First-principles data

Compound, Symmetry, Method, Result
PAt3O4, P4/n, r2SCAN+rVV10, unit cell volume (16 atoms) 379.8 Å³
InPbIO6, "P312, No. 149", B3LYP, volume of the conventional unit cell (Z = 1) 139.3 Å³; volume per atom 15.48 Å³
Cs2Pb2Cl3IBr2, "Pmm2, No. 25", PBEsol, cell volume (10 atoms) 393.2 Å³
Mg2Si5N8, Cc, r2SCAN, volume of the unit cell 673.2 Å³; number of atoms in the cell 60
GaTaC2, "P63mc, No. 186", PBEsol, unit cell volume (Z = 2) 107.8 Å³; volume per atom 13.48 Å³
Ti2W5, "R-3m, No. 166", r2SCAN, conventional cell volume (hexagonal axes) 332.8 Å³; number of atoms in the cell 21
HfPtTe4, "C2/m, No. 12", LDA, volume of the unit cell (12 atoms) 322.7 Å³
RbBaSnNbO6, "P4/nmm, No. 129", r2SCAN, unit cell volume (20 atoms) 273.6 Å³